At the r2SCAN+D3 level, trigonal Ni31Si12 in #150 shows a stiffness matrix element C33 of 350 GPa, a stiffness matrix element C44 of 69.1 GPa and a stiffness matrix element C66 of 83.6 GPa.